With HSE06+SOC, we obtain for mobile electrons in SnP₃O₉ (space group #149) a Seebeck coefficient at 300 K and a carrier concentration of 1e+18 cm⁻³ of -522 μV/K, a Seebeck coefficient at 300 K and a carrier concentration of 1e+19 cm⁻³ of -326 μV/K, a Seebeck coefficient at 300 K and a carrier concentration of 1e+20 cm⁻³ of -147 μV/K and a Seebeck coefficient at 300 K and a carrier concentration of 1e+21 cm⁻³ of -23 μV/K.
With r2SCAN+SOC, we obtain for electrons in Na3RhCl6 (space group P-31c) (remark: The electrons are so heavy that they may hop rather than move in bands, which the calculation assumes) a Seebeck coefficient at 300 K and a carrier concentration of 1e+18 cm⁻³ of -706 μV/K, a Seebeck coefficient at 300 K and a carrier concentration of 1e+19 cm⁻³ of -508 μV/K and a Seebeck coefficient at 300 K and a carrier concentration of 1e+20 cm⁻³ of -309 μV/K.
Calculations on mobile electrons in TlC₃H₂Se (space group #2) with r2SCAN+SOC yield a Seebeck coefficient at 300 K and a carrier concentration of 1e+18 cm⁻³ of -451 μV/K, a Seebeck coefficient at 300 K and a carrier concentration of 1e+19 cm⁻³ of -261 μV/K, a Seebeck coefficient at 300 K and a carrier concentration of 1e+20 cm⁻³ of -124 μV/K and a Seebeck coefficient at 300 K and a carrier concentration of 1e+21 cm⁻³ of -58 μV/K.
Calculations on positive charge carriers (holes) in alpha-Mg₂C₃ with r2SCAN+SOC yield a Seebeck coefficient at 300 K and a carrier concentration of 1e+18 cm⁻³ of 614 μV/K, a Seebeck coefficient at 300 K and a carrier concentration of 1e+19 cm⁻³ of 416 μV/K, a Seebeck coefficient at 300 K and a carrier concentration of 1e+20 cm⁻³ of 222 μV/K and a Seebeck coefficient at 300 K and a carrier concentration of 1e+21 cm⁻³ of 70 μV/K.